With PBE, we obtain for CsSrCl₃ (#62) a crystallographic density D_x of 3.00 g/cm^3, a formation energy ΔE_cp relative to the most competing phases of 18 meV atom⁻¹ and an energy of cohesion of 3.66 eV/atom.

When ReO3 (Pm-3m) is measured, the density is 7.424 g/cm³ (cubic, 293 K, X-ray density). With PBE, we obtain for cubic ReO₃ a crystallographic density D_x of 7.23 g/cm^3, a formation energy ΔE_cp relative to the most competing phases of -130 meV atom⁻¹, an energy of cohesion of 5.98 eV/atom and a DOS at the Fermi level of 0.22 per eV per atom.

Calculations on PdIn (#221) with PBE yield a crystallographic density D_x of 10.17 g/cm^3, a formation energy ΔE_cp relative to the most competing phases of 13 meV atom⁻¹, an energy of cohesion of 3.50 eV/atom and a DOS at the Fermi level of 0.40 per eV per atom.

Calculations on NaCaBe₄As₄ (#65) with r2SCAN+rVV10 yield a crystallographic density D_x of 3.87 g/cm^3, a formation energy ΔE_cp relative to the most competing phases of 55 meV atom⁻¹, an energy of cohesion of 3.64 eV/atom and a DOS at the Fermi level of 0.18 per eV per atom.

Calculations on Ge₄Te₃I₂ (#8) with r2SCAN+rVV10 yield a crystallographic density D_x of 5.72 g/cm^3, a formation energy ΔE_cp relative to the most competing phases of 17 meV atom⁻¹ and an energy of cohesion of 3.08 eV/atom.

Calculations on Zr₂Se₃Br (#164) with r2SCAN+rVV10 yield a crystallographic density D_x of 5.43 g/cm^3, a formation energy ΔE_cp relative to the most competing phases of 55 meV atom⁻¹, an energy of cohesion of 5.12 eV/atom and a DOS at the Fermi level of 0.43 per eV per atom.

Calculations on Ti₉Sn₂B₄S₅ (#156) (spin polarisation off) with PBE yield a crystallographic density D_x of 5.23 g/cm^3, an energy of cohesion of 5.82 eV/atom and a DOS at the Fermi level of 0.30 per eV per atom.

With r2SCAN+rVV10, we obtain for CaNi(CN)₂ (#8) a crystallographic density D_x of 3.03 g/cm^3 and an energy of cohesion of 5.59 eV/atom.

Calculations on K₃AcI₆ (#5) with r2SCAN+rVV10 yield a crystallographic density D_x of 3.75 g/cm^3 and an energy of cohesion of 3.23 eV/atom.

Calculations on WOsB₄ (#51) with PBE yield a crystallographic density D_x of 12.44 g/cm^3, a formation energy ΔE_cp relative to the most competing phases of -48 meV atom⁻¹, an energy of cohesion of 7.31 eV/atom and a DOS at the Fermi level of 0.20 per eV per atom.

Calculations on La3AlC (Pm-3m) with r2SCAN yield a crystallographic density D_x of 5.32 g/cm^3, a formation energy ΔE_cp relative to the most competing phases of 37 meV atom⁻¹, an energy of cohesion of 4.88 eV/atom and a DOS at the Fermi level of 0.62 per eV per atom.

Calculations on Cu₃TeS₄ (#215) with PBE yield a crystallographic density D_x of 4.55 g/cm^3, a formation energy ΔE_cp relative to the most competing phases of 52 meV atom⁻¹, an energy of cohesion of 3.25 eV/atom and a DOS at the Fermi level of 0.54 per eV per atom.

Calculations on LiMgH₃ (#148) with r2SCAN yield a crystallographic density D_x of 1.19 g/cm^3, a formation energy ΔE_cp relative to the most competing phases of 19 meV atom⁻¹ and an energy of cohesion of 2.39 eV/atom.

Calculations on (S₂Cl₃)₂(SO₄) (#5) with PBE+D3 yield a crystallographic density D_x of 2.13 g/cm^3.

Calculations on Na₂Hf₃BS₄ (#166) with r2SCAN yield a crystallographic density D_x of 6.57 g/cm^3, an energy of cohesion of 5.46 eV/atom and a DOS at the Fermi level of 0.21 per eV per atom.

Calculations on Ca₃InSb₃ (#8) with BEEF-vdW yield a crystallographic density D_x of 4.39 g/cm^3 and a DOS at the Fermi level of 0.01 per eV per atom.

Experimentally, ScAl2 (Fd-3m) has a density of 3.017 g/cm³ (X-ray density). With PBE, we obtain for MgCu2-type ScAl₂ a crystallographic density D_x of 3.01 g/cm^3, an energy of cohesion of 4.15 eV/atom and a DOS at the Fermi level of 0.64 per eV per atom.

Calculations on WOS2 (Pmn21) with r2SCAN+D4 yield a crystallographic density D_x of 6.46 g/cm^3 and a formation energy ΔE_cp relative to the most competing phases of 484 meV atom⁻¹.

Calculations on Li₂MnPt₂ (#2) with r2SCAN yield a crystallographic density D_x of 10.69 g/cm^3 and an energy of cohesion of 4.10 eV/atom.

With r2SCAN, we obtain for BaAlH5 (Pna21) a crystallographic density D_x of 3.43 g/cm^3, a formation energy ΔE_cp relative to the most competing phases of -42 meV atom⁻¹ and an energy of cohesion of 2.91 eV/atom.

With r2SCAN, we obtain for Li₂Tl₂SiS₄ (#21) a crystallographic density D_x of 4.76 g/cm^3, a formation energy ΔE_cp relative to the most competing phases of 44 meV atom⁻¹ and an energy of cohesion of 3.59 eV/atom.

Calculations on Li₅Mn₂N₄ (#111) with r2SCAN yield a crystallographic density D_x of 3.00 g/cm^3 and an energy of cohesion of 3.61 eV/atom.

When PdCl2 (phase not stated) is measured, the density is 4.08 g/cm³ (291 K) and the cohesive energy is 2.83 eV per atom (heats of formation). Calculations on PdCl₂ (#12) with r2SCAN+rVV10 yield a crystallographic density D_x of 4.34 g/cm^3, a formation energy ΔE_cp relative to the most competing phases of 39 meV atom⁻¹ and an energy of cohesion of 3.01 eV/atom.

Calculations on InCu (#129) with PBEsol yield a crystallographic density D_x of 8.432 g/cm^3, a mean distance to the closest neighbouring atom of 2.641 Å, a cell parameter a of 3.100 Å, a c of 7.309 Å and an average distance from the In site to its 14 nearest neighbors of 3.182 Å.